First-principles data

Calculations on AgO6TeV in P-31c with r²SCAN (remark: has imaginary modes) yield a frequency of the most unstable phonon mode of -102 cm^-1.
With r²SCAN, we obtain for BiO4Ta in I41/a (remark: has imaginary modes) a frequency of the most unstable phonon mode of -28 cm^-1 and a largest phonon frequency in the Brillouin zone of 823 cm^-1.